SCAN run on Ba2B6O9(OH)4 (P2_1, no. 4) finished: volume of the conventional unit cell = 493.0 Å³, number of atoms in the cell = 50